Calculated properties

| compound | symmetry | system | theory | remark | formation energy from the elements [eV atom⁻¹] | experimental value |
|---|---|---|---|---|---|---|
| orthorhombic Ga$_3$Co$_2$Fe$_3$ | Cmmm | - | r2SCAN meta-GGA | - | -0.08 | - |
| Na2AcTcN4 | Pmn21 | - | r2SCAN meta-GGA | - | -0.65 | - |
| orthorhombic AlFeSc | Imma | - | r2SCAN meta-GGA | - | -0.37 | - |
| trigonal Zn$_2$In$_2$MgSr | P-3m1 | - | PET-OMAD-S (machine-learned potential) | - | -0.25 | - |
| orthorhombic Pu$_2$K$_2$Cl$_7$ | Cmmm | - | r2SCAN+rVV10 | - | -2.39 | - |
| 211 MAX phase AlTa$_2$C | - | - | PET-MAD-S 1.6 (machine-learned potential) | - | -0.62 | - |
| tetragonal HgCuNaSiS$_4$ | I-4 | - | SCAN | doubtful: it includes the strain energy of another functional's geometry | -0.69 | - |
| rhombohedral PaIn$_2$LiS$_6$ | R3 | - | r2SCAN meta-GGA | - | -1.19 | - |
| Hf3TiN4 | R-3m | - | r2SCAN meta-GGA | - | -1.88 | - |
| triclinic Cu$_2$C$_3$S$_3$ | P-1 | - | r2SCAN meta-GGA | - | 0.03 | - |
| Li4Np3S8 | R-3m | - | r2SCAN meta-GGA | - | -1.69 | - |
| monoclinic ordered RhSn$_{0.25}$Ge$_{0.75}$ | Pm | - | r2SCAN meta-GGA | - | -0.51 | - |
| Co5Rh16Ge7 | P4/mmm | - | r2SCAN meta-GGA | - | -0.30 | - |
| orthorhombic Pt$_3$Ti$_2$ | Cmcm | - | r2SCAN meta-GGA | - | -1.01 | - |
| tetragonal ZnPbSe$_2$ | P4/mmm | - | DFT (PBEsol) | - | -0.32 | - |
| ThMg2Si2 | P4/mmm | - | r2SCAN meta-GGA | - | -0.45 | - |
| orthorhombic PaRb$_3$Se$_4$ | Cmmm | - | r2SCAN+rVV10 | - | -1.55 | - |
| trigonal La$_2$CCl$_2$ | P-3m1 | - | HSE06+D3(BJ) | doubtful: it includes the strain energy of another functional's geometry | -1.59 | - |
| monoclinic Al$_5$ScIn$_2$N$_8$ | Cm | - | DFT (PBEsol) | - | -1.06 | - |
| tetragonal dichromium boride (Cr$_2$B) | I4/mcm | - | DFT (PBEsol) | - | -0.42 | - |
| CaIrIn | P-62m | - | r2SCAN meta-GGA | - | -0.51 | - |
| Ni2TiAl | Fm-3m | - | HSE06+D3 | - | -0.68 | - |
| monoclinic C$_3$H$_8$Cl$_4$N$_2$O$_2$W | P2$_1$/c | - | r2SCAN+rVV10 | - | -0.69 | - |
| monoclinic In$_3$AuSc$_6$ | P2$_1$/m | - | r2SCAN meta-GGA | - | -0.52 | - |
| Cd4S3Te | Cm | - | DFT (PBEsol) | - | -0.54 | - |
| monoclinic Cs<sub>2</sub>ZnGe<sub>3</sub>S<sub>8</sub> | #14 | - | HSE06+D3 | it relaxed far from the starting structure | -0.86 | - |
| orthorhombic Al$_2$TaTi$_5$ | Pbam | - | r2SCAN meta-GGA | - | -0.25 | - |
| orthorhombic Ga$_2$Mg | Pbam | - | r2SCAN meta-GGA | - | -0.14 | Ga2Mg (phase not stated): formation enthalpy = -34.2 kJ/mol (referred to solid Mg and solid Ga) |
| cubic Pt$_3$Hf$_3$Sb$_4$ | I-43d | - | r2SCAN meta-GGA | - | -0.79 | - |
| hexagonal Al$_2$CoZr$_6$ | P-62m | - | r2SCAN meta-GGA | - | -0.33 | - |
| AsBr2Ca3Cl | P4/mmm, #123 | - | r2SCAN+rVV10 | - | -2.15 | - |
| Hf3TiS2Se6 | C2/m | sheet, 1 layer | r2SCAN meta-GGA | doubtful: it includes the strain energy of another functional's geometry | -1.53 | - |